Computed values

| crystal | space group | method | result |
|---|---|---|---|
| monoclinic KVOCl4 | C2, monoclinic | r²SCAN+rVV10 | energy above hull 0.0 meV/atom; cohesive energy 3.88 eV/atom; density 2.61 g/cm³ |
| Na3Cr(CO3)(PO4) | P21/m | r²SCAN+U | energy above hull 56 meV/atom; density 2.98 g/cm³ |
| orthorhombic Rb4BiF | Cmcm, orthorhombic | r²SCAN+rVV10 | energy above hull 7 meV/atom; cohesive energy 2.41 eV/atom; density 4.15 g/cm³; formation energy with spin-orbit coupling -1.279 eV/atom |
| monoclinic Na2CeAcTe4 | P2/m, monoclinic | r²SCAN+rVV10 | energy above hull 4 meV/atom; cohesive energy 4.16 eV/atom; density 5.49 g/cm³; formation energy with spin-orbit coupling -1.598 eV/atom |
| trigonal Nb3SeI6Cl | P3m1, trigonal | r²SCAN+rVV10 | energy above hull 40 meV/atom; cohesive energy 3.83 eV/atom; density 5.75 g/cm³; formation energy with spin-orbit coupling -0.816 eV/atom |
| tetragonal CaCu2SiS4 | I-42m, tetragonal | r²SCAN | energy above hull 42 meV/atom; cohesive energy 4.30 eV/atom; density 3.43 g/cm³ |
| cubic Sr3Fe2Ge3O12 | Ia-3d, cubic | r²SCAN+U | energy above hull 0.0 meV/atom; density 5.16 g/cm³ |
| Rb2Li2GeS4 | C2/c | r²SCAN+rVV10 | energy above hull 0.0 meV/atom; cohesive energy 3.64 eV/atom; density 2.90 g/cm³ |
| Ca3Ag | Cmcm | r²SCAN | energy above hull 5 meV/atom; cohesive energy 2.45 eV/atom; density 2.76 g/cm³ |
| LiSr2(CN2)I3 | Fd-3m | r²SCAN | energy above hull 0.0 meV/atom; cohesive energy 4.33 eV/atom; density 4.45 g/cm³; formation energy with spin-orbit coupling -1.422 eV/atom |
| rhombohedral Fr4CdNi3F12 | R-3m, rhombohedral | r²SCAN+U | energy above hull 0.0 meV/atom; density 6.76 g/cm³; formation energy with spin-orbit coupling -2.616 eV/atom |
| BaSrNi4V4O16 | I-4c2 | r²SCAN+U | energy above hull 0.0 meV/atom; density 4.87 g/cm³ |
| tetragonal SrCa2Ti2O7 | P4_2/mnm, tetragonal | r²SCAN | energy above hull 10 meV/atom; cohesive energy 6.34 eV/atom; density 4.26 g/cm³ |
| monoclinic KTl2GaI4 | P2/m, monoclinic | r²SCAN+rVV10 | energy above hull 66 meV/atom; cohesive energy 2.64 eV/atom; density 5.27 g/cm³; formation energy with spin-orbit coupling -0.783 eV/atom |
| tetragonal Pb2IBrF2 | P4mm, tetragonal | r²SCAN+rVV10 | energy above hull 5 meV/atom; cohesive energy 3.60 eV/atom; density 7.62 g/cm³; formation energy with spin-orbit coupling -1.664 eV/atom |
| monoclinic AgS2Cl | C2/m, monoclinic | r²SCAN+rVV10 | energy above hull 37 meV/atom; cohesive energy 2.96 eV/atom; density 3.85 g/cm³ |